compound, space group, method, result
Fe2RhIr9, P4/mmm, r²SCAN, main component Vzz of the EFG tensor at Fe 0.29 ×10²¹ V/m²; ηQ(Fe) 0.86
Ba2MgAg4Sn3, P-4m2, r²SCAN, main component Vzz of the EFG tensor at Ba 3.37 ×10²¹ V/m²; ηQ(Ba) 0.60; Ba quadrupolar coupling constant CQ (absolute value) 19.2 MHz; highest nuclear quadrupole resonance frequency of barium 10.2 MHz; main component Vzz of the EFG tensor at Mg 1.26 ×10²¹ V/m²; ηQ(Mg) 0.00
CrNi2Si3, Pmc21, r²SCAN, main component Vzz of the EFG tensor at Cr -1.70 ×10²¹ V/m²; ηQ(Cr) 0.26; Cr quadrupolar coupling constant CQ (absolute value) 6.18 MHz; highest nuclear quadrupole resonance frequency of chromium 3.13 MHz
SrPd5As2, Immm, r²SCAN, main component Vzz of the EFG tensor at Sr -1.52 ×10²¹ V/m²; ηQ(Sr) 0.59; Sr quadrupolar coupling constant CQ (absolute value) 11.2 MHz; highest nuclear quadrupole resonance frequency of strontium 1.81 MHz; main component Vzz of the EFG tensor at As 10.2 ×10²¹ V/m²; ηQ(As) 0.94
LiTl2AuTe2, Ibam, r²SCAN+rVV10, main component Vzz of the EFG tensor at Li -0.011 ×10²¹ V/m²; Li quadrupolar coupling constant CQ (absolute value) 0.011 MHz; highest nuclear quadrupole resonance frequency of lithium 0.006 MHz; main component Vzz of the EFG tensor at Tl 4.97 ×10²¹ V/m²; ηQ(Tl) 0.44
BaAu2GaAl, P4/nmm, r²SCAN, main component Vzz of the EFG tensor at Ba 2.54 ×10²¹ V/m²; ηQ(Ba) 0.00; Ba quadrupolar coupling constant CQ (absolute value) 14.5 MHz; highest nuclear quadrupole resonance frequency of barium 7.25 MHz; main component Vzz of the EFG tensor at Ga -2.20 ×10²¹ V/m²; ηQ(Ga) 0.00
NaAu2Ga4, Pnma, r²SCAN, main component Vzz of the EFG tensor at Na 0.37 ×10²¹ V/m²; ηQ(Na) 0.32; Na quadrupolar coupling constant CQ (absolute value) 0.919 MHz; highest nuclear quadrupole resonance frequency of sodium 0.467 MHz
C22H8F14N2O4, P-1, r²SCAN+rVV10, main component Vzz of the EFG tensor at N -7.34 ×10²¹ V/m²; ηQ(N) 0.15; N quadrupolar coupling constant CQ (absolute value) 3.63 MHz; highest nuclear quadrupole resonance frequency of nitrogen 2.85 MHz
YRhAl, Pnma, r²SCAN, main component Vzz of the EFG tensor at Y 3.57 ×10²¹ V/m²; ηQ(Y) 0.33; main component Vzz of the EFG tensor at Rh 9.62 ×10²¹ V/m²; ηQ(Rh) 0.30; main component Vzz of the EFG tensor at Al -1.32 ×10²¹ V/m²; ηQ(Al) 0.24
VNi3Zn2, P4/mmm, r²SCAN, main component Vzz of the EFG tensor at V 0.98 ×10²¹ V/m²; ηQ(V) 0.00; V quadrupolar coupling constant CQ (absolute value) 1.23 MHz; highest nuclear quadrupole resonance frequency of vanadium 0.264 MHz; main component Vzz of the EFG tensor at Zn -1.36 ×10²¹ V/m²; ηQ(Zn) 0.00
Ta2Mn3Fe, P63/mmc, r²SCAN, main component Vzz of the EFG tensor at Ta 2.00 ×10²¹ V/m²; ηQ(Ta) 0.15; Ta quadrupolar coupling constant CQ (absolute value) 153 MHz; highest nuclear quadrupole resonance frequency of tantalum 32.8 MHz; main component Vzz of the EFG tensor at Mn -2.29 ×10²¹ V/m²; ηQ(Mn) 0.47
BiCuPtSe3, P212121, r²SCAN, main component Vzz of the EFG tensor at Bi -27.3 ×10²¹ V/m²; ηQ(Bi) 0.91; Bi quadrupolar coupling constant CQ (absolute value) 279 MHz; highest nuclear quadrupole resonance frequency of bismuth 43.2 MHz; main component Vzz of the EFG tensor at Cu 2.64 ×10²¹ V/m²; ηQ(Cu) 0.16